DFT results

Q: What does r2SCAN+rVV10 give for D0a Cu3Al (001) on top of cubic YP (100)?
A: The work of separation is 1.98 J/m^2, the minimum atom–atom distance between film and substrate is 2.25 angstrom and the work function of Cu3Al minus that of YP is 0.883 eV.

Task: estimate the PET-OMat-S (machine-learned potential) result for Zn3BeS4 (P-43m, #215).
Answer: lowest Γ-point phonon frequency excluding acoustic modes (imaginary reported as negative) 94.08 cm^-1

Task: estimate the HSE06 with spin–orbit coupling result for negative charge carriers (e⁻) in GaMgAg2F7 (Imma, #74).
Answer: (S²σ/τ)_max at T = 300 K 3.1 ×10¹⁰ W/(m K² s), (S²σ/τ)_max at T = 600 K 8.6 ×10¹⁰ W/(m K² s) and (S²σ/τ)_max at T = 900 K 15 ×10¹⁰ W/(m K² s)

Task: estimate the DD-RSH-CAM result for HfZrTiTeO5 (P1).
Answer: theoretical lowest direct band-gap energy E_dir 3.335 eV

Q: What does r2SCAN+U give for Cs2NaPuBr5 (Cmc21)?
A: The theoretical bandgap energy is 0.49 eV.

Task: estimate the PET-OMat-S (machine-learned potential) result for Sr3GeO5 (P-43m, #215) (5 GPa).
Answer: V/N 16.2 Å³/atom

Task: estimate the r2SCAN result for Zn3Pt (Pmmn, #59).
Answer: V/N 14.0 Å³/atom

Task: estimate the r2SCAN result for HfLa2CaO6 (P21/c, #14).
Answer: static dielectric constant κ 29.7

Task: estimate the r2SCAN shifted to the HSE06 gap result for CaPdF4 (P21/c).
Answer: long-wavelength refractive index 1.63, optical dielectric constant 2.67, refractive index at 589 nm 1.66, birefringence in the long-wavelength limit 0.062, Δn(589 nm) 0.082 and Abbe number 25

Task: estimate the r2SCAN result for Al4NiSrSi2 (P4/mmm, #123).
Answer: interband contribution to ε2 at 0.5 eV 22, interband contribution to ε2 at 0.75 eV 22, interband contribution to ε2 at 1 eV 18, interband contribution to ε2 at 1.25 eV 20, interband contribution to ε2 at 1.5 eV 21 and interband contribution to ε2 at 2 eV 23

Task: estimate the r2SCAN+rVV10 result for Lu2GeI2 (R-3m, #166).
Answer: convex hull distance ΔE_hull 0.0 meV per atom, cohesive energy Ec 4.55 eV/atom, crystal density 7.34 g/cm^3 and DFT+SOC formation energy -1.311 eV/atom

Task: estimate the HSE06 result for AlGa2HgBa (I-4m2, #119) (at the lattice parameters of BaZnGa2Al).
Answer: lowest Γ-point phonon frequency excluding acoustic modes (imaginary reported as negative) 61.15 cm^-1

Q: What does r2SCAN give for CaPt3Si2 (C2/m)?
A: The shortest Si–Si distance is 2.35 angstrom, the shortest Pt–Si bond length is 2.39 angstrom and the shortest Ca–Pt bond length is 2.97 angstrom.

Q: What does r2SCAN give for Cu2ThP2 (P-3m1, #164)?
A: The C11 is 211 GPa, the C12 is 57.3 GPa, the C13 is 72.9 GPa, the C33 is 227 GPa, the C44 is 20.1 GPa and the C14 is 11.9 GPa.

Task: estimate the LDA result for SnGaZn2Pd4 (P4/mmm, #123).
Answer: density of electronic states g(E) within roughly 0.4 eV on either side of the Fermi level 0.409 states/eV per atom

Task: estimate the r2SCAN with spin–orbit coupling result for electrons in K3BP2 (C2/c).
Answer: thermopower at 600 K for a doping level of 1e+18 cm⁻³ -627 μV/K, thermopower at 600 K for a doping level of 1e+19 cm⁻³ -430 μV/K and thermopower at 600 K for a doping level of 1e+20 cm⁻³ -238 μV/K

Task: estimate the HSE06 with spin–orbit coupling result for holes in Ag2Ti4O9 (C2/m).
Answer: thermopower at 300 K for a doping level of 1e+18 cm⁻³ 700 μV/K, thermopower at 300 K for a doping level of 1e+19 cm⁻³ 502 μV/K, thermopower at 300 K for a doping level of 1e+20 cm⁻³ 303 μV/K and thermopower at 300 K for a doping level of 1e+21 cm⁻³ 102 μV/K

Task: estimate the r2SCAN result for SnSiO3 (P2/c, #13) (remark: without LO-TO splitting).
Answer: highest Γ-point phonon frequency 1149 cm^-1

Task: estimate the HSE06 result for VAlO4 (I41/amd, #141).
Answer: V/N 10.8 Å³/atom

Task: estimate the r2SCAN+U+rVV10 result for TlSnVI6 (P312).
Answer: convex hull distance ΔE_hull 50 meV per atom, crystal density 5.21 g/cm^3 and DFT+SOC formation energy -0.544 eV/atom

Q: What does r2SCAN give for MnNbSi (Pnma, #62)?
A: The C11 is 341 GPa, the C12 is 151 GPa, the C13 is 86.4 GPa, the C22 is 275 GPa, the C23 is 118 GPa and the C33 is 339 GPa.

Q: What does r2SCAN give for Rb3LiZn2F8 (P-3m1)?
A: The theoretical bandgap energy is 5.67 eV.

Q: What does HSE06 give for La3Te2S (C2/m, #12)?
A: The theoretical SOC-corrected band gap is 0.00 eV.

Q: What does HSE06 give for Mo2Sb2O11 (R-3m, #166)?
A: The optical dielectric constant is 3.41, the RI is 1.85, the birefringence is 0.081, the sub-bandgap reflectance is 0.088 and the αe is 23.9 Å³ per formula unit.